DFT results

1. orthorhombic indium gallium aluminum antimonide (InGaAlSb3) in #44, C atom occupying a Sb lattice site (CSb), site 2b at 0 0.5 0.59: hybrid DFT (HSE06) charge-state transition level (0/1-) referenced to the VBM 0.02 eV, charge-state transition level (0/1-) under the CBM 0.93 eV
2. SrPd3Ga4 in P4/mmm: DFT (r2SCAN) unscreened free-electron (Drude) plasma energy 6.03 eV, lowest principal unscreened plasma frequency 4.00 eV, lowest-energy plasmon 12.53 eV, localized surface plasmon resonance quality factor −ε1/ε2 at 633 nm 1.1, solar absorptance αs (opaque) 26 %, luminous transmittance of a 10 nm thick film 31 %